{"compound": "Pd12Cu6Ga", "space_group": "R-3", "method": "r²SCAN", "unit-cell volume (hexagonal axes) [Å³]": 790.6, "number of formula units Z": 3}
{"compound": "MnVAsP", "space_group": "P3m1", "method": "SevenNet-l3i5 (machine-learned potential)", "unit-cell volume (Z = 1) [Å³]": 57.29}
{"compound": "TiW8", "space_group": "I4/mmm", "method": "r²SCAN", "unit-cell volume [Å³]": 285.5, "number of formula units Z": 2}
{"compound": "AgCuO", "space_group": "Cmcm", "method": "GGA-PBEsol", "unit-cell volume (Z = 4) [Å³]": 158.3}
{"compound": "MoSi2N4", "space_group": "P6_3/mmc", "method": "r²SCAN", "unit-cell volume (14 atoms) [Å³]": 146.2}
{"compound": "C6H3OP", "space_group": "Pnma", "method": "r2SCAN+rVV10", "unit-cell volume (44 atoms) [Å³]": 593.6}
{"compound": "Mg2AgGa3", "space_group": "Pmm2", "method": "r²SCAN", "unit-cell volume [Å³]": 108.5, "number of formula units Z": 1}
{"compound": "InSb2S4F", "space_group": "C2/m", "method": "r2SCAN+rVV10", "unit-cell volume [Å³]": 728.0, "number of atoms in the cell": 32}
{"compound": "NpVF6", "space_group": "Fm-3m", "method": "r2SCAN+U", "unit-cell volume (32 atoms) [Å³]": 609.6}
{"compound": "Mg4In2O6(O2)", "space_group": "P2_1/c", "method": "r²SCAN", "unit-cell volume (56 atoms) [Å³]": 589.1}
{"compound": "SnCSi6", "space_group": "Pmm2", "method": "GFN1-xTB (tight binding)", "unit-cell volume (8 atoms) [Å³]": 155.6}
{"compound": "Mg3NbSbO8", "space_group": "R3m", "method": "r2SCANh", "unit-cell volume (hexagonal axes) [Å³]": 461.1, "number of formula units Z": 3}